First-principles data

PET-OMat-S (machine-learned potential) gives gamma''-NbNi₃ (I4/mmm) (+2% axial strain in the [001] direction) a lowest zone-center optical phonon frequency (negative if imaginary) of 162.3 cm-1.